Task: estimate the r2SCAN+rVV10 result for damaraite (Pb3O2(OH)Cl).
Answer: unit cell volume (Z = 4) 600.0 Å³

Task: estimate the DFT (r2SCAN) result for the Sc-Co-Sn compound ScCo2Sn [No. 139].
Answer: unit cell volume 478.7 Å³, number of atoms in the cell 32 and volume per atom 14.96 Å³

Q: What does hybrid DFT (HSE06) give for the Ir-Ga-Al compound Ir5GaAl4 [No. 123]?
A: The unit cell volume is 134.0 Å³, the number of formula units Z is 1 and the volume per atom is 13.40 Å³.

Task: estimate the PET-OMAD-S (machine-learned potential) result for cadmium silicide (Cd2Si) [No. 225].
Answer: unit cell volume (Z = 4) 257.6 Å³ and volume per atom 21.47 Å³

Q: What does hybrid DFT (HSE06) give for LiCN [No. 62]?
A: The unit cell volume (12 atoms) is 213.1 Å³.

Q: What does r2SCAN+rVV10 give for rubidium thorium plutonium selenide (Rb2ThPuSe4) [No. 10]?
A: The unit cell volume (8 atoms) is 256.3 Å³.

Task: estimate the DFT (r2SCAN) result for the La-Pt-In compound LaPt3In2 [No. 62].
Answer: unit cell volume 485.8 Å³ and number of atoms in the cell 24

Q: What does DFT (r2SCAN) give for NpOSe [No. 129]?
A: The unit cell volume (6 atoms) is 106.3 Å³.

Q: What does r2SCAN+rVV10 give for sodium strontium bismuth oxide (Na2SrBi2O5) [No. 1]?
A: The unit cell volume (10 atoms) is 156.7 Å³.

Q: What does DFT-PBEsol give for cadmium sulfide (CdS) [No. 194]?
A: The unit cell volume (4 atoms) is 80.35 Å³.

Q: What does r2SCAN+D4 give for Sm2Ti2O5S2 [No. 139]?
A: The unit cell volume is 334.4 Å³, the number of atoms in the cell is 22 and the volume per atom is 15.20 Å³.

Task: estimate the DFT-PBEsol result for In4GaTe3Se2 [No. 160].
Answer: unit cell volume (hexagonal axes) 792.4 Å³ and number of atoms in the cell 30

Task: estimate the vdW-DF3-opt2 result for cesium potassium oxide (CsKO) [No. 12].
Answer: unit cell volume 345.7 Å³ and number of formula units Z 4

Task: estimate the DFT (r2SCAN) result for strontium lanthanum iron oxide (Sr2La2Fe4O11) [No. 38].
Answer: unit cell volume (38 atoms) 477.7 Å³

Task: estimate the DFT-PBEsol result for Ti5Re3 [P4/mmm].
Answer: unit cell volume 122.2 Å³ and number of atoms in the cell 8

Task: estimate the SevenNet-l3i5 (machine-learned potential) result for cubic CaF2.
Answer: unit cell volume (12 atoms) 167.4 Å³